Mg2Cd3Se5 (I-4m2), Mg vacancy, in the growth that favours it most by r2SCAN+rVV10 with HSE06 band edges => ΔEf(q = -2) with the Fermi energy at the VBM 4.25 eV
VO₂ (vanadium(IV) oxide) (I4/m), (100) facet, 15.0-Å-thick slab by SevenNet-l3i5 (machine-learned potential) => γ_surf 0.5 J m-2
K₂AgPuCl₈ (P1̄) by r2SCAN+U => Ag-site μ_spin magnitude (incl. SOC) 0.37 Bohr magnetons, Pu-site μ_spin magnitude (incl. SOC) 3.65 Bohr magnetons
NiFeTeO6 (P42nm) by r2SCAN+U => formation energy relative to the convex hull 49 meV per atom, ρ 5.92 g/cm³, E_form (SOC) -1.250 eV atom⁻¹
Zr₅Si₃N (P6₃/mcm), Mo replacing Zr (8-fold site), sublattice concentration 1/20 by r²SCAN => D(E) averaged from about 0.4 eV below to about 0.4 eV above EF 0.373 states/eV per atom
Nb₄MoSb₄ (100) surface (I4/m), outermost layer Sb, subsurface Nb by r²SCAN => outward displacement of the outermost Sb atoms relative to the slab centre 0.42 angstrom
SrTiO₃ (strontium titanium trioxide) (I4/mcm), Mnᵢ diffusion, tetragonal, +2 charge state, unpaired electrons: 3 by r²SCAN (remark: If the spin changes on the way, to 5 unpaired electrons, the barrier in r2SCAN in the smaller cell could be as low as 1.53 eV) => barrier to long-range migration in three dimensions 1.89 eV
LaLu3Ti4O14 (R32) by GGA-PBEsol => atomic volume 12 Å³ per atom
Fe₂WGa (Fm3̄m) by r²SCAN => lightness (L*) 77, a* 1, colour coordinate b* 0.00, metric chroma C*ab 1
Ti₂RuIr (P4/mmm) by r²SCAN => density of states at the Fermi energy including spin-orbit interaction 0.69 per eV per atom, cohesive energy per atom with spin-orbit coupling (SOC) 6.30 eV atom⁻¹
V₂MoB₄ (Immm) by r²SCAN => bulk modulus K 304 GPa
Ca7CuPt2O12 (C2), at 300 K by r²SCAN => median mean free path of heat-carrying phonons 22 nm, median phonon group velocity (heat-carrying modes) 3.1 km s⁻¹, κ-weighted median phonon relaxation time 5.5 ps
4H-carborundum (P6₃mc), Mg-vacancy pair (Mg_Si–V_Si) by HSE (remark: Mg_Si–v_Si(0) can rearrange into a lower defect; Mg_Si–v_Si(-1) can rearrange into a lower defect; the host may rearrange around Mg_Si–v_Si(-1); Mg_Si–v_Si can rearrange into a lower defect) => trap level Et − Ev (0/−) 1.52 eV, trap depth Ec − Et (0/−) 1.62 eV
interface between RhSn and 3C-SiC(110) by r²SCAN => areal energy density of the interface 1.46 J m-2
TiIrPt₂ (P4/mmm) by r2SCAN+SOC => D(E) averaged from about 0.4 eV below to about 0.4 eV above EF 0.495 states/eV per atom
AuO (P4₂/mmc) by GGA-PBEsol => lowest ω_opt(Γ) (< 0 if imaginary) 104.0 cm^-1